DFT results

Ba$_2$CaCrN$_4$ (space group Pmmn)
functional: DFT-r2SCAN
hole eff. mass (b direction): 0.59 m₀
hole eff. mass (c direction): 3.6 m₀
m$_h$* along a: 6.8 m₀

K2Co(SO4)2·6H2O (space group P21/c)
functional: r²SCAN+U
hole eff. mass (c direction): 25 m₀

NaInI4 (space group P21/c)
functional: r²SCAN+rVV10
hole eff. mass (b direction): 1.0 m₀
hole eff. mass (c direction): 6.5 m₀
effective hole mass m$_h$ along the reciprocal axis a*: 8.0 m₀

LaAl2CmO6 (space group Imm2)
functional: DFT-r2SCAN
m$_h$* along a: 1.2 m₀
hole eff. mass (c direction): 1.5 m₀
hole eff. mass (b direction): 2.0 m₀

C$_{13}$H$_{13}$ClN$_2$O (space group P-1)
functional: r²SCAN+rVV10
hole mass 14° off [1−11]: 2.7 m₀
hole mass 14° off [011]: 6.5 m₀
hole mass 26° off [10−1]: 12 m₀

Cl$_6$InKZr (space group P-31c)
functional: r²SCAN+rVV10
in-plane (ab) hole effective mass: 0.78 m₀
hole eff. mass (c direction): 1.1 m₀

C$_9$H$_{11}$CuNO$_3$ (space group P-1)
functional: r²SCAN+rVV10
hole mass 10° off [101]: 46 m₀

KMo$_2$O$_8$V (space group C2/c)
functional: r²SCAN+U
hole eff. mass (c direction): 7.8 m₀
hole eff. mass (b direction): 14 m₀